Compound  Space group  Functional  Result
Pd7AuTe2  I4/mmm  DFT (r2SCAN)  C11 145 GPa; C12 129 GPa; C13 128 GPa; C33 163 GPa; C44 47.7 GPa; C66 36.7 GPa
Ca₂MgNiSr  No. 123  DFT (r2SCAN)  C11 54.0 GPa; C12 13.6 GPa; C13 14.4 GPa; C33 55.8 GPa; C44 15.5 GPa; C66 13.9 GPa
Ru₂Sm₅  No. 15  DFT (r2SCAN)  C46 -1.2 GPa
AgLa₃O₆  No. 10  DFT (r2SCAN)  C11 196 GPa; C12 92.9 GPa; C13 101 GPa; C22 279 GPa; C23 55.6 GPa; C33 158 GPa
C₁₃H₈Cu₂N₃O₄  No. 9  r2SCAN+rVV10  C11 96.6 GPa; C12 26.0 GPa; C13 24.1 GPa; C22 79.8 GPa; C23 50.0 GPa; C33 43.5 GPa
Mg3Ir5Si2  P4/mbm  DFT (r2SCAN)  C11 260 GPa; C12 118 GPa; C13 160 GPa; C33 203 GPa; C44 104 GPa; C66 96.2 GPa
Ca2MgSbO6  P21/c  DFT (r2SCAN)  C11 219 GPa; C12 88.3 GPa; C13 94.6 GPa; C22 213 GPa; C23 101 GPa; C33 201 GPa
LaMoN₃  No. 15  DFT (r2SCAN)  C46 2.2 GPa
Si₂TiV₂  No. 127  DFT (r2SCAN)  C11 372 GPa; C12 109 GPa; C13 105 GPa; C33 298 GPa; C44 132 GPa; C66 132 GPa
copper chromium disulfide  No. 160  DFT (r2SCAN)  C11 158 GPa; C12 56.5 GPa; C13 68.6 GPa; C33 219 GPa; C44 39.4 GPa; C14 -6.7 GPa
Co₃CrLa₄O₁₂  No. 2  r2SCAN+U  C44 101 GPa; C55 76.1 GPa; C66 88.0 GPa; C14 1.7 GPa; C15 9.2 GPa; C16 -0.2 GPa
CrNi₄  No. 87  DFT (r2SCAN)  C11 313 GPa; C12 130 GPa; C13 160 GPa; C33 277 GPa; C44 146 GPa; C66 108 GPa